Q: What does GFN1-xTB (tight binding) give for As<sub>3</sub>Ga<sub>4</sub>Sb (space group P-43m, no. 215)?
A: The conventional cell volume is 202.8 Å³ and the number of formula units Z is 1.

Task: estimate the r²SCAN result for Hf2ZrAlN (space group Cmcm).
Answer: conventional cell volume (20 atoms) 337.8 Å³ and volume per atom 16.89 Å³

Q: What does PBE give for CuAu-ordered GaAlAs2 (space group P-4m2)?
A: The conventional cell volume is 94.56 Å³, the number of formula units Z is 1 and the volume per atom is 23.64 Å³.

Task: estimate the r²SCAN result for As<sub>2</sub>BaFeRh (space group I-4m2, no. 119).
Answer: conventional cell volume (10 atoms) 205.8 Å³

Q: What does revPBE give for chalcopyrite copper indium sulfide (space group I-42d, no. 122)?
A: The conventional cell volume (16 atoms) is 366.4 Å³.

Task: estimate the HSE06+D3 result for Br<sub>6</sub>GeHf (space group P312, no. 149).
Answer: conventional cell volume (Z = 1) 242.7 Å³

Task: estimate the PBEsol result for C<sub>3</sub>GeSi<sub>4</sub> (space group I-42m, no. 121).
Answer: conventional cell volume 199.8 Å³, number of atoms in the cell 16 and volume per atom 12.49 Å³

Q: What does r2SCAN+U give for Fr3MoF6 (space group Fm-3m)?
A: The conventional cell volume is 953.2 Å³ and the number of formula units Z is 4.

Task: estimate the r²SCAN result for Cd<sub>7</sub>Ir<sub>3</sub> (space group Im-3m, no. 229).
Answer: conventional cell volume (40 atoms) 841.5 Å³

Task: estimate the r²SCAN result for CaCs<sub>4</sub>O<sub>12</sub>U<sub>3</sub> (space group Im-3m, no. 229).
Answer: conventional cell volume 686.8 Å³, number of formula units Z 2 and volume per atom 17.17 Å³

Q: What does PBEsol give for BaBiCeNaO<sub>6</sub> (space group F-43m, no. 216)?
A: The conventional cell volume is 630.2 Å³ and the number of formula units Z is 4.

Task: estimate the PET-OMat-S (machine-learned potential) result for Ag<sub>5</sub>AuCl<sub>6</sub> (space group R3, no. 146).
Answer: conventional cell volume (hexagonal axes) 980.3 Å³, number of formula units Z 3 and volume per atom 27.23 Å³